Simulation summary

r2SCAN+rVV10 shifted to the HSE06 gap gives GaScBa2Se5 (Cmc21, No. 36) a computed energy difference ΔE (absorption onset minus band gap) of 0.12 eV, a direct optical absorption onset E_onset at 10 μm⁻¹ of 3.31 eV, a direct-transition absorption coefficient α(589 nm) of 0.35 per μm and a theoretical maximum power conversion efficiency of a 0.5 μm thick solar cell from direct absorption of 17.6 %.
r2SCAN+rVV10 shifted to the HSE06 gap gives K2CdZrSe4 (P2/m) a computed energy difference ΔE (absorption onset minus band gap) of 0.17 eV, a direct optical absorption onset E_onset at 10 μm⁻¹ of 2.41 eV, a direct-transition absorption coefficient α(589 nm) of 1.8 per μm and a theoretical maximum power conversion efficiency of a 0.5 μm thick solar cell from direct absorption of 23.4 %.
r2SCAN+U shifted to the HSE06 gap predicts that CrP4O12 (P21, No. 4) has a computed energy difference ΔE (absorption onset minus band gap) of 0.01 eV, a direct optical absorption onset E_onset at 10 μm⁻¹ of 1.73 eV and a theoretical maximum power conversion efficiency of a 0.5 μm thick solar cell from direct absorption of 24.2 %.
r2SCAN shifted to the HSE06 gap with spin–orbit coupling predicts that WOBr4 (I4/m, No. 87) has a computed energy difference ΔE (absorption onset minus band gap) of 0.02 eV, a direct optical absorption onset E_onset at 10 μm⁻¹ of 1.86 eV, a direct-transition absorption coefficient α(589 nm) of 29 per μm and a theoretical maximum power conversion efficiency of a 0.5 μm thick solar cell from direct absorption of 31.3 %.
r2SCAN+rVV10 shifted to the HSE06 gap predicts that MoWTeSe3 (P3m1, No. 156) has a computed energy difference ΔE (absorption onset minus band gap) of 0.62 eV, a direct optical absorption onset E_onset at 10 μm⁻¹ of 1.82 eV, a direct-transition absorption coefficient α(589 nm) of 21 per μm and a theoretical maximum power conversion efficiency of a 0.5 μm thick solar cell from direct absorption of 16.3 %.
r2SCAN+rVV10 shifted to the HSE06 gap gives Na2USe4 (Cmmm) a computed energy difference ΔE (absorption onset minus band gap) of 0.40 eV, a direct optical absorption onset E_onset at 10 μm⁻¹ of 1.78 eV, a direct-transition absorption coefficient α(589 nm) of 7.8 per μm and a theoretical maximum power conversion efficiency of a 0.5 μm thick solar cell from direct absorption of 21.3 %.
r2SCAN+rVV10 shifted to the HSE06 gap gives Nb2K3AsSe11 (Cc, No. 9) a computed energy difference ΔE (absorption onset minus band gap) of 0.06 eV, a direct optical absorption onset E_onset at 10 μm⁻¹ of 2.06 eV, a direct-transition absorption coefficient α(589 nm) of 11 per μm and a theoretical maximum power conversion efficiency of a 0.5 μm thick solar cell from direct absorption of 21.8 %.
r2SCAN shifted to the HSE06 gap predicts that PdSrS2 (Cmcm, No. 63) has a computed energy difference ΔE (absorption onset minus band gap) of 0.28 eV, a direct optical absorption onset E_onset at 10 μm⁻¹ of 2.64 eV, a direct-transition absorption coefficient α(589 nm) of 3.5 per μm and a theoretical maximum power conversion efficiency of a 0.5 μm thick solar cell from direct absorption of 23.4 %.
r2SCAN+U shifted to the HSE06 gap gives TaMnMg2O6 (P1, No. 1) a computed energy difference ΔE (absorption onset minus band gap) of 0.34 eV, a direct optical absorption onset E_onset at 10 μm⁻¹ of 3.22 eV, a direct-transition absorption coefficient α(589 nm) of 0.00 per μm and a theoretical maximum power conversion efficiency of a 0.5 μm thick solar cell from direct absorption of 5.0 %.
r2SCAN+rVV10 shifted to the HSE06 gap gives K2TlUS4 (P2/m) a computed energy difference ΔE (absorption onset minus band gap) of 0.27 eV, a direct optical absorption onset E_onset at 10 μm⁻¹ of 2.72 eV, a direct-transition absorption coefficient α(589 nm) of 2.0 per μm and a theoretical maximum power conversion efficiency of a 0.5 μm thick solar cell from direct absorption of 20.8 %.
r2SCAN+rVV10 shifted to the HSE06 gap gives AgRb2Br2Cl2 (Pmm2, No. 25) a computed energy difference ΔE (absorption onset minus band gap) of 0.05 eV, a direct optical absorption onset E_onset at 10 μm⁻¹ of 1.48 eV, a direct-transition absorption coefficient α(589 nm) of 0.00 per μm and a theoretical maximum power conversion efficiency of a 0.5 μm thick solar cell from direct absorption of 19.5 %.
r2SCAN+U shifted to the HSE06 gap gives IrCoCa2O6 (P-1, No. 2) a computed energy difference ΔE (absorption onset minus band gap) of 0.09 eV, a direct optical absorption onset E_onset at 10 μm⁻¹ of 1.64 eV, a direct-transition absorption coefficient α(589 nm) of 40 per μm and a theoretical maximum power conversion efficiency of a 0.5 μm thick solar cell from direct absorption of 29.7 %.
r2SCAN shifted to the HSE06 gap predicts that IrNd3O7 (Pm, No. 6) (remark: 4f levels left out) has a computed energy difference ΔE (absorption onset minus band gap) of 0.07 eV, a direct optical absorption onset E_onset at 10 μm⁻¹ of 2.24 eV, a direct-transition absorption coefficient α(589 nm) of 8.6 per μm and a theoretical maximum power conversion efficiency of a 0.5 μm thick solar cell from direct absorption of 30.1 %.
r2SCAN+U shifted to the HSE06 gap predicts that Zn3Fe3As4O16 (P21/c, No. 14) has a computed energy difference ΔE (absorption onset minus band gap) of 1.56 eV, a direct optical absorption onset E_onset at 10 μm⁻¹ of 5.11 eV, a direct-transition absorption coefficient α(589 nm) of 0.00 per μm and a theoretical maximum power conversion efficiency of a 0.5 μm thick solar cell from direct absorption of 1.3 %.
r2SCAN+rVV10 shifted to the HSE06 gap predicts that SnScTlS3 (Cmcm, No. 63) has a computed energy difference ΔE (absorption onset minus band gap) of 0.82 eV, a direct optical absorption onset E_onset at 10 μm⁻¹ of 1.91 eV, a direct-transition absorption coefficient α(589 nm) of 25 per μm and a theoretical maximum power conversion efficiency of a 0.5 μm thick solar cell from direct absorption of 11.6 %.
r2SCAN+rVV10 shifted to the HSE06 gap gives C24H26Cr (P-1) a computed energy difference ΔE (absorption onset minus band gap) of 0.03 eV, a direct optical absorption onset E_onset at 10 μm⁻¹ of 2.72 eV, a direct-transition absorption coefficient α(589 nm) of 7.7 per μm and a theoretical maximum power conversion efficiency of a 0.5 μm thick solar cell from direct absorption of 11.0 %.